| compound | symmetry | theory | result |
|---|---|---|---|
| Ba2IrAl2 | R-3m | DFT (r2SCAN) | Ba-site field-gradient asymmetry parameter 0.00; Al-site V_zz 4.30 ×10²¹ V/m²; Al-site field-gradient asymmetry parameter 0.00 |
| Pd3Tl2Se2 | R-3m | DFT (r2SCAN) | interband part of Im ε(ω) at a photon energy of 0.5 eV 34; interband part of Im ε(ω) at a photon energy of 0.75 eV 26; interband part of Im ε(ω) at a photon energy of 1 eV 31; interband part of Im ε(ω) at a photon energy of 1.25 eV 22; interband part of Im ε(ω) at a photon energy of 1.5 eV 13; interband part of Im ε(ω) at a photon energy of 2 eV 9.4 |